With r2SCAN meta-GGA, we obtain for zinc-blende CdTe(210) surface (space group F-43m) a r²SCAN adsorption energy of H2O of -0.78 eV.

Calculations on YCu6Ga6(010) surface (space group Immm) (slab: large) with r2SCAN meta-GGA yield a r²SCAN adsorption energy of H2O of -0.92 eV, a r²SCAN adsorption energy of NH3 of -1.16 eV and a ΔEad(H2O) − ΔEad(NH3) from DFT with r²SCAN of 0.235 eV.